Computed values

Task: estimate the r²SCAN result for Pd5Au2Al (I4/mmm).
Answer: Pd-4d N(EF) per eV per Pd atom 1.00, Au-5d N(EF) per eV per Au atom 0.19 and Al-3p N(EF) per eV per Al atom 0.098

Q: What does r²SCAN give for Sc2Zr2Zn (I4/mmm)?
A: The Sc-3d N(EF) per eV per Sc atom is 0.93, the Zr-4d N(EF) per eV per Zr atom is 1.15 and the Zn-3d N(EF) per eV per Zn atom is 0.010.

Q: What does r²SCAN give for GaCuSc4O (Cmcm, orthorhombic)?
A: The Sc-3d N(EF) per eV per Sc atom is 0.11, the Cu-3d N(EF) per eV per Cu atom is 0.008, the Ga-4s N(EF) per eV per Ga atom is 0.001, the Ga-4p N(EF) per eV per Ga atom is 0.043 and the O-2p N(EF) per eV per O atom is 0.004.

Task: estimate the r²SCAN result for Cu3Co3S8 (R-3m).
Answer: Cu-3d N(EF) per eV per Cu atom 0.43, Co-3d N(EF) per eV per Co atom 0.43 and S-3p N(EF) per eV per S atom 0.53

Q: What does r²SCAN give for Fe8HfY3 (R3m, rhombohedral)?
A: The Y-4d N(EF) per eV per Y atom is 0.41, the Hf-5d N(EF) per eV per Hf atom is 0.38 and the Fe-3d N(EF) per eV per Fe atom is 0.50.

Task: estimate the r²SCAN result for Pd4Cr (I4/m, tetragonal).
Answer: Cr-3d N(EF) per eV per Cr atom 1.37 and Pd-4d N(EF) per eV per Pd atom 0.78

Task: estimate the r²SCAN result for In2Ag2Sc2La (R-3m, rhombohedral).
Answer: La-5d N(EF) per eV per La atom 0.86, La-4f N(EF) per eV per La atom 0.15, Sc-3d N(EF) per eV per Sc atom 0.79, Ag-4d N(EF) per eV per Ag atom 0.075, In-5s N(EF) per eV per In atom 0.045 and In-5p N(EF) per eV per In atom 0.65

Q: What does r²SCAN give for ZnSr3Ge2 (Pnma, orthorhombic)?
A: The Sr-4d N(EF) per eV per Sr atom is 0.35, the Zn-3d N(EF) per eV per Zn atom is 0.006, the Ge-4s N(EF) per eV per Ge atom is 0.007 and the Ge-4p N(EF) per eV per Ge atom is 0.25.

Task: estimate the r²SCAN result for In3IrSr (Imma, orthorhombic).
Answer: Sr-4d N(EF) per eV per Sr atom 0.25, Ir-5d N(EF) per eV per Ir atom 0.46, In-5s N(EF) per eV per In atom 0.019 and In-5p N(EF) per eV per In atom 0.24

Q: What does r²SCAN give for Pd6Au2Zn (C2/m)?
A: The Pd-4d N(EF) per eV per Pd atom is 0.95, the Au-5d N(EF) per eV per Au atom is 0.17 and the Zn-3d N(EF) per eV per Zn atom is 0.007.

Task: estimate the r²SCAN result for Sc6Ag5Au (Cmmm).
Answer: Sc-3d N(EF) per eV per Sc atom 0.88, Ag-4d N(EF) per eV per Ag atom 0.065 and Au-5d N(EF) per eV per Au atom 0.083

Task: estimate the r²SCAN result for NiFe4Hf5 (P4/mmm, tetragonal).
Answer: Hf-5d N(EF) per eV per Hf atom 0.35, Fe-3d N(EF) per eV per Fe atom 0.31 and Ni-3d N(EF) per eV per Ni atom 0.43

Task: estimate the r²SCAN result for In4HgZr5 (P4/mmm, tetragonal).
Answer: Zr-4d N(EF) per eV per Zr atom 0.96, Hg-5d N(EF) per eV per Hg atom 0.033, In-5s N(EF) per eV per In atom 0.025 and In-5p N(EF) per eV per In atom 0.16

Task: estimate the r2SCAN+rVV10 result for Rb2CsTe2 (Cmcm, orthorhombic).
Answer: Te-5s N(EF) per eV per Te atom 0.013 and Te-5p N(EF) per eV per Te atom 0.15

Q: What does r²SCAN give for Ba2Pd3Sn4Ge (P-4m2)?
A: The Ba-5d N(EF) per eV per Ba atom is 0.48, the Pd-4d N(EF) per eV per Pd atom is 0.23, the Sn-5s N(EF) per eV per Sn atom is 0.054, the Sn-5p N(EF) per eV per Sn atom is 0.48, the Ge-4s N(EF) per eV per Ge atom is 0.073 and the Ge-4p N(EF) per eV per Ge atom is 0.27.

Task: estimate the r²SCAN result for Y5Al (Cmmm).
Answer: Y-4d N(EF) per eV per Y atom 1.10 and Al-3p N(EF) per eV per Al atom 0.30

Task: estimate the r²SCAN result for Sc6C2NS2 (C2/m).
Answer: Sc-3d N(EF) per eV per Sc atom 0.42, C-2p N(EF) per eV per C atom 0.044, N-2p N(EF) per eV per N atom 0.020 and S-3p N(EF) per eV per S atom 0.033

Task: estimate the r²SCAN result for Zn2Ag2MgBa (P-3m1, trigonal).
Answer: Ba-5d N(EF) per eV per Ba atom 0.89, Ag-4d N(EF) per eV per Ag atom 0.032 and Zn-3d N(EF) per eV per Zn atom 0.005

Q: What does r²SCAN give for GaCo2Er6 (Immm, orthorhombic)?
A: The Er-5d N(EF) per eV per Er atom is 0.61, the Co-3d N(EF) per eV per Co atom is 0.68, the Ga-4s N(EF) per eV per Ga atom is 0.027 and the Ga-4p N(EF) per eV per Ga atom is 0.30.

Q: What does r2SCAN+rVV10 give for TiSe2 (P-3c1, trigonal)?
A: The Ti-3d N(EF) per eV per Ti atom is 0.14 and the Se-4p N(EF) per eV per Se atom is 0.050.

Q: What does r²SCAN give for SnGaAuPdBa (P4/nmm, tetragonal)?
A: The Ba-5d N(EF) per eV per Ba atom is 0.29, the Pd-4d N(EF) per eV per Pd atom is 0.19, the Au-5d N(EF) per eV per Au atom is 0.082, the Ga-4s N(EF) per eV per Ga atom is 0.047, the Ga-4p N(EF) per eV per Ga atom is 0.42 and the Sn-5s N(EF) per eV per Sn atom is 0.058.

Task: estimate the r²SCAN result for Pt3RhZr2Si4 (P-4m2, tetragonal).
Answer: Zr-4d N(EF) per eV per Zr atom 0.37, Rh-4d N(EF) per eV per Rh atom 0.41, Pt-5d N(EF) per eV per Pt atom 0.13 and Si-3p N(EF) per eV per Si atom 0.12

Task: estimate the r²SCAN result for InNbTi2 (Cmcm, orthorhombic).
Answer: Ti-3d N(EF) per eV per Ti atom 1.25, Nb-4d N(EF) per eV per Nb atom 0.78, In-5s N(EF) per eV per In atom 0.012 and In-5p N(EF) per eV per In atom 0.34

Q: What does r2SCAN+rVV10 give for BiLa4TeS2 (Imma, orthorhombic)?
A: The S-3p N(EF) per eV per S atom is 0.041.

Task: estimate the r²SCAN result for Pd2Rh2Y7 (Imm2, orthorhombic).
Answer: Y-4d N(EF) per eV per Y atom 0.92, Rh-4d N(EF) per eV per Rh atom 0.25 and Pd-4d N(EF) per eV per Pd atom 0.12

Task: estimate the r²SCAN result for Sn2Ga3RuSc3 (P-62m, hexagonal).
Answer: Sc-3d N(EF) per eV per Sc atom 0.47, Ru-4d N(EF) per eV per Ru atom 0.15, Ga-4s N(EF) per eV per Ga atom 0.028, Ga-4p N(EF) per eV per Ga atom 0.11, Sn-5s N(EF) per eV per Sn atom 0.005 and Sn-5p N(EF) per eV per Sn atom 0.13

Q: What does r²SCAN give for BiAu2Ag5 (Immm, orthorhombic)?
A: The Ag-4d N(EF) per eV per Ag atom is 0.037, the Au-5d N(EF) per eV per Au atom is 0.071, the Bi-6s N(EF) per eV per Bi atom is 0.041 and the Bi-6p N(EF) per eV per Bi atom is 0.50.

Q: What does r²SCAN give for In5AuBa (P4/mmm, tetragonal)?
A: The Ba-5d N(EF) per eV per Ba atom is 0.41, the Au-5d N(EF) per eV per Au atom is 0.091, the In-5s N(EF) per eV per In atom is 0.085 and the In-5p N(EF) per eV per In atom is 0.38.

Task: estimate the r²SCAN result for Ca2MgPd3As4 (P-4m2).
Answer: Ca-3d N(EF) per eV per Ca atom 0.18, Pd-4d N(EF) per eV per Pd atom 0.42, As-4s N(EF) per eV per As atom 0.047 and As-4p N(EF) per eV per As atom 0.51

Q: What does r²SCAN give for Hg6K (Pnma, orthorhombic)?
A: The Hg-5d N(EF) per eV per Hg atom is 0.004.

Q: What does r²SCAN give for AmLiFrO3 (Cmcm, orthorhombic)?
A: The Am-6d N(EF) per eV per Am atom is 0.043, the Am-5f N(EF) per eV per Am atom is 1.12 and the O-2p N(EF) per eV per O atom is 0.11.

Q: What does r²SCAN give for ScZrCoIr (F-43m)?
A: The Sc-3d N(EF) per eV per Sc atom is 0.23, the Zr-4d N(EF) per eV per Zr atom is 0.42, the Co-3d N(EF) per eV per Co atom is 0.12 and the Ir-5d N(EF) per eV per Ir atom is 0.17.